Simulation summary

compound & symmetry & theory & result \\
\hline
LuB3O6 & No. 9 & r2SCAN, of the electrons alone, at long wavelengths & birefringence δ 0.117; index of refraction 1.722 \\
GdAlO3 perovskite & Pnma & HSE06, on the structure from r2SCAN+U, of the electrons alone, at long wavelengths & birefringence δ 0.029 \\
Sc2GeS4 & No. 62 & HSE06, of the electrons alone, at long wavelengths & birefringence δ 0.147; index of refraction 2.766 \\
Ba3AlO4F & No. 140 & r2SCAN, of the electrons alone, at long wavelengths & birefringence δ 0.013; index of refraction 1.871 \\
Ag2ZnSiO4 & No. 7 & HSE06, of the electrons alone, at long wavelengths & birefringence δ 0.015; index of refraction 1.890 \\
LaAgO2 & R-3m & r2SCANh, of the electrons alone, at long wavelengths & birefringence δ 0.059; index of refraction 2.056 \\
PtS2 (platinum disulfide) & No. 164 & HSE06+D3, of the electrons alone, at long wavelengths & birefringence δ 1.069; index of refraction 4.072 \\
Na2Zn2Si2O7 & No. 40 & r2SCANh, of the electrons alone, at long wavelengths & birefringence δ 0.022; index of refraction 1.621 \\